Simulation summary

Crystal & Symmetry & Case & Method & Remark & Result \\
\hline
huntite-type thulium aluminum borate & - & - & r2SCAN meta-GGA & - & ωLO,max 1467 cm⁻¹ \\
tetragonal YMg4Pd2 & P4_2/mnm & - & r2SCAN meta-GGA & - & density ρ 4.64 g/cm^3; formation energy with respect to competing phases 46 meV atom⁻¹; cohesive energy 3.23 eV/atom; D(EF) 0.50 per eV per atom \\
orthorhombic phosphorus oxybromide & Pnma & (0 1 0) face & r2SCAN+rVV10 & - & surface energy γ 0.11 J/m^2 \\
rhombohedral Sb4MnSe8 & R-3m & +2.4% equibiaxial strain in (0001) & HSE06 hybrid DFT & doubtful: the run may have ended in a false, metastable or unconverged electronic or spin state & net spin moment 0.33 μB/atom \\
Ba2OsO5 & Pnma & - & r2SCAN meta-GGA & - & ΔE_hull 0.0 meV atom⁻¹; cohesive energy 5.56 eV/atom; density ρ 7.52 g/cm^3; SOC-corrected formation energy -2.263 eV/atom \\
Heusler DyPd2Sn & - & - & r2SCAN meta-GGA & - & real permittivity ε′ at 633 nm -5.3; imaginary part of the dielectric constant at a wavelength of 633 nm 13 \\
tetragonal Zr4InGa & I422 & - & PET-OMAD-S (machine-learned potential) & - & softest optical mode frequency at q = 0 (negative if unstable) 77.30 cm⁻¹ \\
hexagonal SrAuGa & P6_3/mmc & - & r2SCAN meta-GGA & - & unscreened plasma energy of the conduction electrons 5.54 eV; minimum unscreened plasma energy over polarizations 5.02 eV; lowest bulk plasmon energy 3.42 eV; width of the transparency window above the plasmon 0.06 eV; plasmonic quality factor −ε1/ε2 at 633 nm 0.83; total solar absorptance of an opaque surface 32 % \\